[PET-OMat-S (machine-learned potential)] MoCoSi (space group F-43m): volume of the conventional unit cell = 170.6 Å³, number of atoms in the cell = 12
[r2SCAN] Ca4N2ClF (space group R-3m): volume of the unit cell (hexagonal axes) = 409.7 Å³, number of atoms in the cell = 24, volume per atom = 17.07 Å³
[PBEsol+D3(BJ)] SrHg2 (space group P6/mmm): cell volume = 78.17 Å³, number of formula units Z = 1
[r2SCAN] Li2Mg2Cu intermetallic (space group R-3m): conventional cell volume (hexagonal axes, 15 atoms) = 259.3 Å³
[HSE06] ZrAgCu4 (space group F-43m): unit-cell volume = 341.6 Å³, number of formula units Z = 4
[r2SCAN] calcium silver germanide (Ca2Ag3Ge) (space group Fmmm): cell volume = 1098 Å³, number of atoms in the cell = 48
[r2SCAN] BaSb2P (space group C2/m): volume of the unit cell (16 atoms) = 522.8 Å³
[PBEsol] beryllium tin zinc telluride (BeSn2ZnTe4) (space group C2/m): unit cell volume = 406.7 Å³, number of atoms in the cell = 16
[vdW-DF-cx] double perovskite Cs2NaBiCl6: unit cell volume = 1281 Å³, number of formula units Z = 4
[r2SCAN] MgTi2O2(PO4)2 (space group P-1): cell volume (15 atoms) = 171.2 Å³, volume per atom = 11.41 Å³
[PBEsol] Ge2SnC3 (space group P3m1): unit cell volume = 81.30 Å³, number of atoms in the cell = 6
[BEEF-vdW] Sc2Al3SiGe (space group Cm): volume of the unit cell = 243.5 Å³, number of formula units Z = 2
[PBEsol] cadmium zinc selenide (Cd2ZnSe3) (space group I-4m2): unit-cell volume (12 atoms) = 314.2 Å³
[PET-MAD-S 1.6+D3(BJ) (machine-learned potential)] C4N4O4Sn (space group P21/c): unit cell volume (Z = 4) = 736.4 Å³, volume per atom = 14.16 Å³
[SevenNet-0+D3(BJ) (machine-learned potential)] Cd2HgSeTeS (space group C2): cell volume V = 708.0 Å³, number of formula units Z = 4
[r2SCAN] scheelite-type AgTcO4 (space group I41/a): unit cell volume (24 atoms) = 324.6 Å³
[PBE] V2FePd (space group P4/mmm): unit cell volume = 51.96 Å³, number of formula units Z = 1, volume per atom = 12.99 Å³
[rev-vdW-DF2] hafnium titanium indium nitride (HfTiInN) (space group P-3m1): unit cell volume = 124.2 Å³, number of formula units Z = 2, volume per atom = 15.53 Å³
[PBE+U] EuRu2CGe (space group Cmcm): conventional cell volume (Z = 4) = 332.0 Å³, volume per atom = 16.60 Å³
[PET-OMat-S (machine-learned potential)] manganese chromium boride (MnCrB8) (space group P2/m): unit cell volume (10 atoms) = 72.63 Å³
[r²SCAN+rVV10] AgTeS2O8 (space group C2/m): conventional cell volume (Z = 2) = 331.0 Å³
[r2SCAN] LaZn2In intermetallic (space group Pmma): cell volume V (8 atoms) = 178.2 Å³
[PBEsol] K3NaTe4O10 (space group Pm): volume of the unit cell (18 atoms) = 377.8 Å³
[OFR2] bismuth gold telluride (BiAuTe2) (space group R-3m): unit cell volume (hexagonal axes, 12 atoms) = 458.1 Å³